First-principles data

Task: estimate the hybrid DFT (HSE06) result for KZnTiSe3 in P21/m, no. 11.
Answer: sizes of the largest moments within atomic spheres (Ti) 0.84 μB

Task: estimate the DFT (r2SCAN) result for NbPd12Zn3 in P4/mmm.
Answer: permittivity at 633 nm (ε1) -9.8 and permittivity at 633 nm (ε2) 29

Q: What does r2SCAN with HSE06 band edges give for Zr substituting for Y (Zr_Y) in YOF in Pnma, no. 62 (remark: further charges may be stable)?
A: The unpaired electrons (charge +1) is 0.00 and the unpaired electrons (charge 0) is 1.

Q: What does DFT (r2SCAN) give for CuNiPdO4 in Imma, no. 74?
A: The largest atomic moment is 1.18 μB, the magnetisation is 0.16 T, the size of the spin polarisation at Fermi level is 100 % and the lead of parallel spins over the best other order is 13 meV per magnetic atom.

Task: estimate the r2SCAN with HSE06 band edges result for Pb substituting for Bi (Pb_Bi) in Bi3In5S12 in C2/m, no. 12 (site 4i at 0.45 0 0.29).
Answer: transition level above valence band (+1/-1) 0.14 eV and transition level below conduction band (+1/-1) 1.94 eV

Task: estimate the DFT-PBEsol result for neutral antisite Sn on the Te sublattice (Sn_Te) (site 2 of 2) in SnSTe in C2, no. 5 (24-atom cell).
Answer: density of states within about 0.4 eV of the Fermi level 0.288 states/eV per atom

Task: estimate the r2SCAN with HSE06 band edges result for Al substituting for Si (Al_Si) in olivine-type Mg2SiSe4 (in the growth that favours it most) (remark: further charges may be stable).
Answer: formation energy with Fermi level at valence band top (charge +1) 1.19 eV, formation energy with Fermi level at valence band top (charge 0) 0.86 eV and formation energy with Fermi level at valence band top (charge -1) 1.34 eV

Q: What does DFT (r2SCAN) give for AgAuTe2 in P4/mmm, no. 123?
A: The formation energy is -0.02 eV/atom.